Simulation summary

r²SCAN predicts that hydrated lime (P-3m1, no. 164) has a unit cell volume (5 atoms) of 53.80 Å³ and a volume per atom of 10.76 Å³.
r²SCAN predicts that Lu2AgZn (Fm-3m, no. 225) has a volume of the conventional unit cell (Z = 4) of 344.2 Å³.